LiNi2P2 [I4/mmm, #139], +4.5% (001) biaxial strain, out-of-plane dimension fixed | HSE06 | DOS near EF (about ±0.2 eV): 0.372 states/eV per atom | strain-induced change in total energy: 40.19 meV atom⁻¹ | mean in-plane stress (negative in compression): 10.16 GPa
MgLa2C2 [I4/mmm, #139] | AM05 | DOS near EF (about ±0.2 eV): 0.808 states/eV per atom
Ca4Pt [P2/m, #10] | AM05+U | DOS near EF (about ±0.2 eV): 0.678 states/eV per atom
hexagonal diamond Sn [P63/mmc, #194] | r2SCAN | DOS near EF (about ±0.2 eV): 0.030 states/eV per atom | shear modulus (VRH average): 25.43 GPa | isotropic Young's modulus in the Voigt–Reuss–Hill (VRH) scheme: 63.79 GPa | elastic modulus C11: 80.39 GPa | elastic modulus C12: 28.27 GPa | elastic modulus C13: 19.52 GPa [lab value: Sn (I41/amd): shear modulus 20.8 GPa (polycrystal, rolled), Young's modulus 50 GPa (293 K, annealed)]
Ta2PtCu3 [R-3m], on the lattice of Ta2PtAl3 | HSE06 | DOS near EF (about ±0.2 eV): 0.645 states/eV per atom
BaSrCu3O5 [Amm2, #38], -3% (001) biaxial strain, out-of-plane dimension fixed | AM05 | DOS near EF (about ±0.2 eV): 0.318 states/eV per atom | strain-induced change in total energy: 19.64 meV atom⁻¹ | mean in-plane stress (negative in compression): -8.199 GPa
PbGeSi8 [R3m, #160] | r2SCAN+SOC | DOS near EF (about ±0.2 eV): 0.092 states/eV per atom
HfWZr2C4 [Pmmm, #47] | r2SCAN | DOS near EF (about ±0.2 eV): 0.310 states/eV per atom
NbNiAs [P-62m, #189], keeping the MoNiAs lattice | r2SCAN | DOS near EF (about ±0.2 eV): 0.525 states/eV per atom
PtNi5 [P-6m2, #187], keeping the CoNi5 lattice | r2SCAN | DOS near EF (about ±0.2 eV): 1.634 states/eV per atom | spin polarisation in the vicinity of the Fermi level: -82.03 % | maximum local spin moment: 0.796 μB
β-Cr2N, uniaxial ε_[0001] = -2.4%, ε⊥ = 0 | PBEsol | DOS near EF (about ±0.2 eV): 0.978 states/eV per atom | strain-induced change in total energy: 8.122 meV atom⁻¹ | σ_uniaxial (tensile > 0): -11.36 GPa
Nb2GaC MAX phase [P63/mmc], +1% uniaxial strain along [0001], other dimensions held | BEEF-vdW | DOS near EF (about ±0.2 eV): 0.450 states/eV per atom | strain-induced change in total energy: 1.191 meV atom⁻¹ | σ_uniaxial (tensile > 0): 2.660 GPa
Hf2Rh2GaAl [P-6m2], on the lattice of Ti2Rh2GaAl | LAK | DOS near EF (about ±0.2 eV): 0.434 states/eV per atom
TiPt2Se6 [P-3m1, #164], pressure: 6 GPa | rVV10 | DOS near EF (about ±0.2 eV): 0.304 states/eV per atom
MgYInCu [F-43m, #216] | TM | DOS near EF (about ±0.2 eV): 0.343 states/eV per atom | average Fermi velocity: 7.578 10⁵ m/s
SrPt4Ag [F-43m], on the lattice of CaPt4Ag | r2SCAN | DOS near EF (about ±0.2 eV): 0.520 states/eV per atom | free-carrier plasma energy averaged over all directions: 4.417 eV | direction-averaged ρλ: 14.74 10⁻¹⁶ Ω m²
Ba2AlP2 [Cmc21] | PBEsol (remark: doubtful) | DOS near EF (about ±0.2 eV): 0.351 states/eV per atom
Ag2Cu2Al [Imm2, #44] | AM05 | DOS near EF (about ±0.2 eV): 0.271 states/eV per atom
TaIrCo4 [F-43m, #216] | r2SCAN | DOS near EF (about ±0.2 eV): 0.932 states/eV per atom | spin polarisation in the vicinity of the Fermi level: -57.91 % | maximum local spin moment: 1.928 μB
CrRu3 [Pmm2, #25] | revTPSS | DOS near EF (about ±0.2 eV): 0.995 states/eV per atom | average Fermi velocity: 3.838 10⁵ m/s
AuCu3 (110) surface [Pmmm, #47], slab thickness = 4.3 Å | PBEsol (remark: doubtful) | DOS near EF (about ±0.2 eV): 0.411 states/eV per atom
Y2Al2Se [R-3m, #166] | PBEsol (remark: doubtful: the average over energy may be far from the value at the Fermi level itself, and can even change the other way) | DOS near EF (about ±0.2 eV): 0.301 states/eV per atom
Pd6Se [R-3m, #166] | PBEsol | DOS near EF (about ±0.2 eV): 0.776 states/eV per atom | elastic modulus C11: 262.6 GPa | elastic modulus C12: 169.3 GPa | elastic modulus C13: 117.8 GPa | elastic modulus C33: 307.8 GPa | elastic modulus C44: 26.09 GPa
D0a NbNi3 | r2SCAN | DOS near EF (about ±0.2 eV): 0.627 states/eV per atom
MgZnLa2Al2 [Immm, #71] | SOGGA | DOS near EF (about ±0.2 eV): 0.945 states/eV per atom
Sc2Co3Ga [R-3m, #166], uniaxial strain ∥ [1-100]: -0.5% | LDA | DOS near EF (about ±0.2 eV): 1.139 states/eV per atom | strain-induced change in total energy: 0.319 meV atom⁻¹ | σ_uniaxial (tensile > 0): -1.012 GPa
Hf2NbVN4 [Cm, #8] | r2SCAN+D3(BJ) | DOS near EF (about ±0.2 eV): 0.225 states/eV per atom
Mn2W5 [C2/m, #12] | r2SCAN | DOS near EF (about ±0.2 eV): 0.706 states/eV per atom | spin polarisation in the vicinity of the Fermi level: 39.20 % | maximum local spin moment: 2.684 μB
HfZrTiRuN4 [P2/m] | r2SCAN | DOS near EF (about ±0.2 eV): 0.644 states/eV per atom
YCo4Ga [F-43m, #216] | HSE06 | DOS near EF (about ±0.2 eV): 0.343 states/eV per atom | spin polarisation in the vicinity of the Fermi level: 17.69 % | shear modulus (VRH average): 20.98 GPa | isotropic Young's modulus in the Voigt–Reuss–Hill (VRH) scheme: 58.41 GPa | elastic modulus C11: 95.11 GPa | elastic modulus C12: 87.55 GPa
MoIr5 [Cmmm, #65] | PBEsol | DOS near EF (about ±0.2 eV): 0.723 states/eV per atom | shear modulus (VRH average): 229.9 GPa | isotropic Young's modulus in the Voigt–Reuss–Hill (VRH) scheme: 571.3 GPa | Voigt-Reuss-Hill Poisson ratio ν_VRH: 0.243 | longitudinal wave speed cL in a polycrystal: 5.729 km/s | polycrystalline transverse sound velocity: 3.340 km/s
Hf2Si [I4/mcm, #140], +2.4% (001) biaxial strain, out-of-plane dimension fixed | HSEsol | DOS near EF (about ±0.2 eV): 0.332 states/eV per atom | strain-induced change in total energy: 23.24 meV atom⁻¹ | mean in-plane stress (negative in compression): 8.082 GPa